First-principles data

r2SCAN gives BiMgIO6 (space group No. 149) (at 600 K) a cubic anharmonic force as a percentage of the harmonic force at classical thermal displacements of 19, a percent of heat-carrying phonon scattering due to four-phonon processes of 13 and a 100 × κC/(κP + κC) of 16.

r2SCAN gives MgPtTeO6 (space group P-31c) (at 300 K) a cubic anharmonic force as a percentage of the harmonic force at classical thermal displacements of 12, a percent of heat-carrying phonon scattering due to four-phonon processes of 4 and a 100 × κC/(κP + κC) of 2.

r2SCAN gives BaZn3(BO3)2F2 (space group P-3) (at 300 K) a cubic anharmonic force as a percentage of the harmonic force at classical thermal displacements of 16, a percent of heat-carrying phonon scattering due to four-phonon processes of 9 and a 100 × κC/(κP + κC) of 17.

r2SCAN gives Cs2IrTe3O12 (space group No. 12) (at 600 K) a cubic anharmonic force as a percentage of the harmonic force at classical thermal displacements of 21, a percent of heat-carrying phonon scattering due to four-phonon processes of 24 and a 100 × κC/(κP + κC) of 27.

r2SCAN gives LaSnSbO6 (space group No. 149) (at 300 K) a cubic anharmonic force as a percentage of the harmonic force at classical thermal displacements of 14, a percent of heat-carrying phonon scattering due to four-phonon processes of 4 and a 100 × κC/(κP + κC) of 2.

r2SCAN gives NaBa3NbO6 (space group No. 167) (at 600 K) a cubic anharmonic force as a percentage of the harmonic force at classical thermal displacements of 25, a percent of heat-carrying phonon scattering due to four-phonon processes of 12 and a 100 × κC/(κP + κC) of 26.

r2SCAN gives LiYW2O8 (space group No. 13) (at 300 K) a cubic anharmonic force as a percentage of the harmonic force at classical thermal displacements of 15, a percent of heat-carrying phonon scattering due to four-phonon processes of 10 and a 100 × κC/(κP + κC) of 24.

r2SCAN+rVV10 predicts that ordered Cd0.5Zn0.5SnAs2 (space group No. 82) (at 600 K) has a cubic anharmonic force as a percentage of the harmonic force at classical thermal displacements of 26, a percent of heat-carrying phonon scattering due to four-phonon processes of 24 and a 100 × κC/(κP + κC) of 3.